Formula & Symmetry & Method & Result \\
\hline
orthorhombic GaCuHf$_2$ & #38 & PBEsol & cell volume V (8 atoms) 138.5 Å³ \\
calcite-type TiBO$_3$ & #167 & PET-OMat-S (machine-learned potential) & cell volume V (hexagonal axes, 30 atoms) 288.9 Å³; volume per atom 9.630 Å³ \\
trigonal AlInNSb & #156 & PBEsol & cell volume V 85.45 Å³; number of atoms in the cell 4 \\
monoclinic CuBaSe$_2$ & #14 & HSEsol & cell volume V (16 atoms) 389.1 Å³ \\
tetragonal AlNaSiO$_4$ & #82 & SevenNet-0+D3(BJ) (machine-learned potential) & cell volume V 187.2 Å³; number of atoms in the cell 14; volume per atom 13.37 Å³ \\
hexagonal Ga$_6$AgPt & #187 & HSE12s+SOC & cell volume V 140.7 Å³; number of formula units Z 1 \\
rhombohedral NiRhBa$_2$ & #160 & r2SCAN+rVV10 & cell volume V (hexagonal axes, 12 atoms) 395.8 Å³ \\
Be2SeS & R3m & HSE06 & cell volume V (hexagonal axes) 187.7 Å³; number of formula units Z 3 \\
monoclinic Ga$_6$As$_3$P$_2$Sb & #8 & PBEsol & cell volume V (Z = 2) 549.4 Å³ \\
YPt3Si & P4mm & r2SCAN & cell volume V 88.35 Å³; number of atoms in the cell 5 \\
rhombohedral Zn$_3$Cd$_4$S$_5$Te$_2$ & #160 & r2SCAN+rVV10 & cell volume V (hexagonal axes, Z = 3) 1046 Å³ \\
trigonal Be$_4$Hg$_2$SeTe$_5$ & #156 & PET-OMAD-S+D3(BJ) (machine-learned potential) & cell volume V 286.4 Å³; number of formula units Z 1; volume per atom 23.87 Å³ \\
trigonal CaSr$_2$Se$_3$ & #164 & SCAN & cell volume V 175.3 Å³; number of atoms in the cell 6; volume per atom 29.22 Å³ \\
monoclinic V$_{15}$P$_{64}$S & #5 & r2SCAN & cell volume V (160 atoms) 2686 Å³; volume per atom 16.79 Å³ \\
orthorhombic NbGeW$_2$Si$_2$ & #38 & HSE06 & cell volume V 179.1 Å³; number of formula units Z 2 \\
Co2MnSn & Fm-3m & PET-OMat (a learned potential that was trained on PBE), at its own relaxed structure and not DFT's & cell volume V (16 atoms) 214.7 Å³ \\
hexagonal AuCaP & #194 & r2SCAN+rVV10 & cell volume V (Z = 2) 122.9 Å³ \\
Ga3AlN4 & Cm & MACE-MPA-0+D3(BJ) (machine-learned potential) & cell volume V (32 atoms) 357.7 Å³ \\
AgRh3Ni5 & Fmm2 & HSE06 & cell volume V (Z = 4) 475.8 Å³ \\
β-AuTi$_3$ & - & PBEsol & cell volume V 128.1 Å³; number of atoms in the cell 8 \\
rhombohedral LaNaS$_2$ & #166 & PBEsol & cell volume V (hexagonal axes) 297.1 Å³; number of atoms in the cell 12 \\
hexagonal MoWS$_4$ & #187 & LDA & cell volume V 101.9 Å³; number of formula units Z 1 \\
tetragonal Al$_3$InP$_2$As$_2$ & #115 & PET-OMAD-S (machine-learned potential) & cell volume V 182.4 Å³; number of formula units Z 1 \\
rhombohedral CoFe$_4$ & #166 & EAM (force field) & cell volume V (hexagonal axes, 15 atoms) 174.7 Å³ \\
monoclinic Bi$_3$SbTe$_6$ & #6 & PET-MAD-S 1.6+D3(BJ) (machine-learned potential) & cell volume V 345.1 Å³; number of formula units Z 1 \\
AgAuNiIn & P3m1 & r2SCAN-L & cell volume V 69.70 Å³; number of formula units Z 1; volume per atom 17.43 Å³ \\
cubic Rh$_7$Pr$_4$Sb$_6$ & #229 & r2SCAN & cell volume V 712.0 Å³; number of formula units Z 2; volume per atom 20.94 Å³ \\
trigonal ZnMg$_2$Te$_3$ & #164 & r2SCAN & cell volume V 152.4 Å³; number of atoms in the cell 6; volume per atom 25.40 Å³ \\
CsRbMg2Bi2 & P4mm & HSE06 & cell volume V 225.9 Å³; number of atoms in the cell 6; volume per atom 37.65 Å³ \\
LuInGa2 & P4/mmm & r2SCAN & cell volume V (4 atoms) 79.96 Å³; volume per atom 19.99 Å³ \\
Cd2HgBe2S5 & R3m & HSE06 & cell volume V (hexagonal axes) 624.0 Å³; number of atoms in the cell 30 \\
rhombohedral SbAgSe$_2$ & #166 & r2SCAN & cell volume V (hexagonal axes) 286.2 Å³; number of formula units Z 3 \\